Computed values

C1 Hf1 In1 Ta1 (No. 164) | MACE-MPA-0 (machine-learned potential) | unit cell volume (Z = 2) 134.5 Å³ | volume per atom 16.82 Å³
Fe6 Mn1 Pt1 (No. 123) | PBE | unit cell volume (8 atoms) 99.49 Å³
As1 Sb2 Se1 Sn4 (No. 42) | r²SCAN+rVV10 | unit cell volume (Z = 4) 869.1 Å³
Fe1 Na1 S2 (No. 1) | r2SCAN | unit cell volume 458.8 Å³ | number of atoms in the cell 20 | volume per atom 22.94 Å³
Be3 Cd2 S3 Se2 (No. 44) | PBEsol | unit cell volume (20 atoms) 381.3 Å³
In1 N1 P1 Tl1 (No. 160) | LDA | unit cell volume (hexagonal axes) 248.6 Å³ | number of atoms in the cell 12
AlSn2Bi (P-1) | r²SCAN+rVV10 | unit cell volume 1254 Å³ | number of formula units Z 12
Ba1 Ir2 P2 (No. 154) | r2SCAN | unit cell volume 293.9 Å³ | number of formula units Z 3